Simulation summary

Within PET-MAD-S 1.6 (machine-learned potential), rubidium scandium indium bromide (Rb2ScInBr6) [R-3] is found to have a volume of the unit cell (hexagonal axes) of 1103 Å³, a number of formula units Z of 3 and a volume per atom of 36.78 Å³. scandium indium aluminum nitride (ScInAl2N4) [R3m] was studied in DFT (r2SCAN), where its volume of the unit cell (hexagonal axes) equals 243.9 Å³ and its number of formula units Z equals 3. CSi3 [P-4m2] was studied in PET-OMAD-S (machine-learned potential), where its volume of the unit cell (4 atoms) equals 58.38 Å³. rutile-type iridium oxide was studied in DFT (PBE), where its volume of the unit cell (6 atoms) equals 65.30 Å³ and its volume per atom equals 10.88 Å³. the Ca-La-Pd compound Ca4LaPd3 [I4/mcm] was studied in DFT (r2SCAN), where its volume of the unit cell (32 atoms) equals 853.8 Å³ and its volume per atom equals 26.68 Å³. Within PET-OMat-S (machine-learned potential), zirconium oxide (Zr3O) [R-3c] is found to have a volume of the unit cell (hexagonal axes, 24 atoms) of 432.6 Å³ and a volume per atom of 18.03 Å³. Within hybrid DFT (HSE06), copper silver gallium oxide (Cu3AgGa4O8) [R-3m] is found to have a volume of the unit cell (hexagonal axes) of 539.9 Å³ and a number of formula units Z of 3. magnesium hafnium oxide (MgHf2O5) [Cmcm] was studied in MACE-MPA-0 (machine-learned potential), where its volume of the unit cell (Z = 4) equals 434.2 Å³.